DFT results

We ran AM05 on Fe3 Pt8 Ru1 in C2/m (remark: not the ground state; doubtful: it includes the strain energy of another functional's geometry) and found that its ΔE$_{f}$ is -0.1 eV/atom.
When Cd1 Pb4 Se1 Te4 in Imm2 is calculated with LDA, the ΔE$_{f}$ is -0.4 eV/atom.
When C$_{14}$H$_{8}$MnN$_{8}$ in C2/c is calculated with r²SCAN+rVV10, the ΔE$_{f}$ is 0.1 eV/atom.
We ran r²SCAN+U on Li4 Mn1 O6 Rh1 in C2 and found that its ΔE$_{f}$ is -1.9 eV/atom.
We ran r²SCAN+rVV10 on Rh2 Sr2 Zn1 in P$\bar{3}$m1 and found that its ΔE$_{f}$ is -0.3 eV/atom.
We ran r²SCAN+rVV10 on RbTl2CuCl5 in I4/mcm and found that its ΔE$_{f}$ is -1.3 eV/atom.
When V2CoNi in P4/mmm is calculated with r²SCAN, the ΔE$_{f}$ is -0.1 eV/atom.
We ran r²SCAN+rVV10 on C$_{10}$H$_{10}$Br$_{2}$Cl$_{4}$N$_{2}$O$_{2}$U in C2/m and found that its ΔE$_{f}$ is -0.6 eV/atom.
We ran HSE06+D3 on Bi2 Na4 Sr1 in R$\bar{3}$m and found that its ΔE$_{f}$ is -0.6 eV/atom.
We ran r²SCAN on Cd2 Fe1 Li1 S4 Tl1 in P3m1 and found that its ΔE$_{f}$ is -0.7 eV/atom.
We ran HSE on CaMgGe2Al in I-4m2 (remark: doubtful: it includes the strain energy of another functional's geometry) and found that its ΔE$_{f}$ is -0.4 eV/atom.
We ran r²SCAN on ZrCuGa in P-6m2 and found that its ΔE$_{f}$ is -0.5 eV/atom.
When Mg1 Rh2 Si1 in P4/mmm is calculated with r²SCAN, the ΔE$_{f}$ is -0.8 eV/atom.
When HgMg4STe4 in R3m is calculated with GGA-PBEsol, the ΔE$_{f}$ is -0.8 eV/atom.
We ran SevenNet-0 (machine-learned potential) on Ce2N2Cl5 in Cmmm and found that its ΔE$_{f}$ is -1.2 eV/atom.
We ran revPBE+D3 on half-Heusler ZrCoSb in F-43m and found that its ΔE$_{f}$ is -0.8 eV/atom.
When F6 Hf1 Sn1 in Fm$\bar{3}$m is calculated with r²SCAN, the ΔE$_{f}$ is -3.4 eV/atom.
When Ge1 O4 Si1 in Cc is calculated with r²SCAN, the ΔE$_{f}$ is -2.4 eV/atom.
We ran r²SCAN+rVV10 on Cl5 Rb1 Tl2 Zn1 in I4/mcm and found that its ΔE$_{f}$ is -1.6 eV/atom.
We ran r²SCAN on Mo1 Sn1 W1 in I4/mmm and found that its ΔE$_{f}$ is 0.0 eV/atom.
When C$_{17}$H$_{16}$Cl$_{2}$FePdS$_{2}$ in P$\bar{1}$ is calculated with r²SCAN+rVV10, the ΔE$_{f}$ is 0.0 eV/atom.
When CaCoZnP in P4/nmm is calculated with r²SCAN, the ΔE$_{f}$ is -0.6 eV/atom.
We ran PET-OMAD-S+D3(BJ) (machine-learned potential) on Br1 Ca1 N1 Sr1 in R$\bar{3}$m and found that its ΔE$_{f}$ is -1.6 eV/atom.
When Ge2 Mg1 O5 in P$\bar{1}$ (spin polarization neglected) is calculated with r²SCAN+U, the ΔE$_{f}$ is -2.2 eV/atom.